DFT results

We ran DFT (r2SCAN) on Li2CdGeS4 (Pmn21) and found that its powder d is 5.34 pm/V, its largest d with pump and harmonic polarised alike is 10.7 pm/V and its Miller ratio is 0.120 pm/V.

We ran DFT (r2SCAN) on Mg3ZrCu4 (R-3m) and found that its shear modulus is 40.8 GPa, its Young's modulus is 106 GPa, its Poisson ratio is 0.30, its density is 5.51 g/cm³, its hydrostatic bulk modulus is 87.7 GPa and its universal anisotropy index is 1.8.

We ran HSE06 + SOC on electrons as charge carriers in trigonal K2GeF6 and found that its Seebeck coefficient at 600 K (doping 1e+18 per cm³) is -522 μV/K, its Seebeck coefficient at 600 K (doping 1e+19 per cm³) is -326 μV/K and its Seebeck coefficient at 600 K (doping 1e+20 per cm³) is -146 μV/K.

When La3Se5 (P63/mcm) is calculated with r2SCAN+rVV10, the unscreened plasma energy of free electrons is 3.00 eV, the least unscreened plasma energy over polarisations is 0.17 eV, the lowest plasmon is 1.65 eV, the interband onset is 1.87 eV, the width of clear window above plasmon is 0.22 eV and the sunlight absorbed by an opaque piece is 65 %.